Compound  Functional  Remark  Result
junction between BiScO<sub>3</sub> and CaTi<sub>0.5</sub>Zr<sub>0.5</sub>O<sub>3</sub>, coherently strained to (001)-oriented BiScO<sub>3</sub>  a dielectric-dependent hybrid+SOC  this method failed a lab check: barrier for electrons  conduction band discontinuity ΔE<sub>c</sub> (positive if higher in the second layer) 0.181 eV
junction between In<sub>0.0625</sub>Al<sub>0.0625</sub>Ga<sub>0.875</sub>As and GaAs, coherently strained to (001)-oriented GaAs  HSE06+SOC  -  conduction band discontinuity ΔE<sub>c</sub> (positive if higher in the second layer) 0.045 eV; valence band discontinuity ΔE<sub>v</sub> (positive if higher in the first layer) -0.004 eV; computed energy gap of the first layer 1.264 eV; computed energy gap of the second layer 1.304 eV
junction between β-Ga0.5Al1.5O3 and β-Ga0.75Al1.25O3, coherently strained to (−201)-oriented β-Ga0.5Al1.5O3  a dielectric-dependent hybrid+SOC  -  conduction band discontinuity ΔE<sub>c</sub> (positive if higher in the second layer) -0.191 eV; computed energy gap of the first layer 7.043 eV; computed energy gap of the second layer 6.748 eV
junction between BaTiO<sub>3</sub> and BaSnO<sub>3</sub>, coherently strained to (001)-oriented PrScO<sub>3</sub>  a dielectric-dependent hybrid+SOC  this method failed a lab check: barrier for electrons  conduction band discontinuity ΔE<sub>c</sub> (positive if higher in the second layer) -0.483 eV